DFT results

Task: estimate the MACE-MPA-0 (machine-learned potential) result for trigonal W2Mo (space group P-3m1).
Answer: volume of the conventional unit cell (3 atoms) 47.78 Å³

Q: What does MACE-MPA-0 (machine-learned potential) give for cinnabar cadmium telluride?
A: The cell volume is 193.1 Å³, the number of formula units Z is 3 and the volume per atom is 32.18 Å³.

Q: What does PET-OMat-S (machine-learned potential) give for hexagonal CdCu6In (space group P-6m2)?
A: The unit cell volume is 113.1 Å³, the number of atoms in the cell is 8 and the volume per atom is 14.13 Å³.

Task: estimate the SevenNet-l3i5 (machine-learned potential) result for orthorhombic CsAlHf2S5O (space group Amm2).
Answer: unit-cell volume 475.7 Å³ and number of atoms in the cell 20

Q: What does DFT-PBEsol give for rhombohedral Lu2Se3 (lutetium(III) selenide) (space group R-3c)?
A: The unit-cell volume (hexagonal axes) is 792.5 Å³ and the number of formula units Z is 6.

Task: estimate the DFT (r2SCAN) result for tetragonal HoNi6Pt24Pb (space group P4/mmm).
Answer: unit cell volume (Z = 1) 483.2 Å³

Q: What does DFT-PBE give for BaSrRuTiO6 (space group F-43m)?
A: The unit cell volume (40 atoms) is 506.2 Å³ and the volume per atom is 12.65 Å³.

Task: estimate the BLYP result for SrAg2Se2 (space group R-3m).
Answer: unit cell volume (hexagonal axes, Z = 3) 395.6 Å³

Q: What does DFT-PBE give for rhombohedral Y2Fe2Ni15 (space group R-3m)?
A: The cell volume V (hexagonal axes, 57 atoms) is 725.6 Å³.

Task: estimate the DFT (r2SCAN) result for monoclinic ScAlSe2O6F2 (space group Pm).
Answer: unit cell volume (12 atoms) 156.9 Å³ and volume per atom 13.07 Å³

Q: What does optB88-vdW give for triclinic LiAgCdSiSe3Te (space group P1)?
A: The unit cell volume (8 atoms) is 215.2 Å³.

Q: What does DFT (r2SCAN) give for half-Heusler LuNiSb (space group F-43m)?
A: The cell volume (12 atoms) is 241.0 Å³ and the volume per atom is 20.08 Å³.

Task: estimate the hybrid DFT (HSE06) result for CaZr4N5 (space group I4/m).
Answer: unit-cell volume (Z = 2) 243.7 Å³

Q: What does DFT-PBEsol give for monoclinic Y6N5F (space group C2/m)?
A: The volume of the conventional unit cell is 343.9 Å³ and the number of formula units Z is 2.

Task: estimate the hybrid DFT (HSE06) result for CrB-type yttrium monosilicide (space group Cmcm).
Answer: volume of the unit cell 172.2 Å³ and number of atoms in the cell 8

Task: estimate the DFT (r2SCAN) result for monoclinic RaIrPtSe4O2 (space group C2).
Answer: volume of the conventional unit cell (18 atoms) 413.3 Å³